tetragonal titanium ruthenium platinum silicide (TiRuPtSi2) (I-4m2)
functional: PBEsol
formation energy from the elements: -0.67 eV per atom

Be5Se4I2 (P-4m2)
functional: r2SCAN+rVV10
formation energy from the elements: -0.84 eV per atom

hexagonal mercury osmium oxide (HgOs3O9) (P6/mmm)
functional: r2SCAN
formation energy from the elements: -1.00 eV per atom

orthorhombic calcium rhodium silicide (CaRhSi3) (Cmmm)
functional: r2SCAN
formation energy from the elements: -0.59 eV per atom

cubic Ag-Sn compound AgSn2 (Fm-3m)
functional: PBEsol
formation energy from the elements: 0.00 eV per atom

rhombohedral magnesium chromium tungsten oxide (Mg2CrWO6) (R3)
functional: PBE
formation energy from the elements: -2.24 eV per atom

rhombohedral Na-Ca-Bi compound Na4CaBi2 (R3m)
functional: r2SCAN+rVV10
formation energy from the elements: -0.62 eV per atom

SiSn (P-6m2)
functional: TPSS
formation energy from the elements: 0.15 eV per atom

KTiF3 (Pm-3m)
functional: r2SCAN+rVV10
formation energy from the elements: -3.16 eV per atom

tetragonal barium cobalt hydride (Ba2CoH5) (I4mm)
functional: r2SCAN
formation energy from the elements: -0.50 eV per atom

Tl2O (R-3m)
functional: rev-vdW-DF2
formation energy from the elements: -0.64 eV per atom
measured: formation enthalpy -0.618 eV/atom (anti-CdCl2 type)

rhombohedral platinum tin selenide (PtSnSe) (R3)
functional: r2SCAN
formation energy from the elements: -0.64 eV per atom